{"compound": "Pb3WO6", "space_group": "No. 14", "method": "HSE06", "computed least direct gap [eV]": 3.07, "computed band gap with spin-orbit coupling [eV]": 2.94, "computed least direct gap with spin-orbit coupling [eV]": 2.95}
{"compound": "Rb3(O2)2F", "space_group": "Immm", "method": "HSE06", "computed least direct gap [eV]": 2.31}
{"compound": "NaGaWO5", "space_group": "No. 15", "method": "r2SCAN", "computed least direct gap [eV]": 2.90, "computed band gap with spin-orbit coupling [eV]": 2.83}
{"compound": "BaHfF6", "space_group": "No. 166", "method": "HSE06", "computed least direct gap [eV]": 9.30, "computed band gap with spin-orbit coupling [eV]": 9.30, "computed least direct gap with spin-orbit coupling [eV]": 9.30}
{"compound": "CuAuGaAlTe4", "space_group": "No. 82", "method": "HSE06", "computed least direct gap [eV]": 0.72}
{"compound": "CH3NH3C4H5O6", "space_group": "No. 1", "method": "HSE06", "computed least direct gap [eV]": 6.30, "computed band gap with spin-orbit coupling [eV]": 6.10}
{"compound": "Na2ZnMn2O6", "space_group": "No. 12", "method": "r2SCAN+U", "computed least direct gap [eV]": 2.16}
{"compound": "NiTi2NbN5", "space_group": "P-1", "method": "r2SCAN", "computed least direct gap [eV]": 1.15}
{"compound": "CaNb2O6", "space_group": "No. 162", "method": "HSE06", "computed least direct gap [eV]": 5.17, "computed band gap with spin-orbit coupling [eV]": 5.17}
{"compound": "NiMnF6", "space_group": "No. 148", "method": "GW (G₀W₀@r2SCAN)", "computed least direct gap [eV]": 4.26, "computed band gap with spin-orbit coupling [eV]": 3.82, "distance between the two spins' valence tops [eV]": 0.82, "distance between the two spins' conduction bottoms [eV]": 0.41, "quasiparticle weight at valence top": 0.63, "quasiparticle weight at conduction bottom": 0.68}
{"compound": "K3MnSc3Se8", "space_group": "R-3m", "method": "HSE06", "computed least direct gap [eV]": 0.60}
{"compound": "Tl2ReF7", "space_group": "No. 15", "method": "HSE06", "computed least direct gap [eV]": 4.01}
{"compound": "Zn24S23", "space_group": "No. 6", "system": "spin polarization neglected", "method": "r2SCAN", "computed least direct gap [eV]": 2.52}
{"compound": "Na2(NH3)H2", "space_group": "No. 8", "method": "r2SCAN+rVV10", "computed least direct gap [eV]": 4.07}
{"compound": "SrSmAlO4", "space_group": "No. 107", "method": "HSE06", "remark": "4f levels left out", "computed least direct gap [eV]": 5.21, "computed band gap with spin-orbit coupling [eV]": 4.93}
{"compound": "Cs6Au2ICl3", "space_group": "No. 12", "method": "r2SCAN+rVV10", "computed least direct gap [eV]": 3.50, "computed band gap with spin-orbit coupling [eV]": 3.36}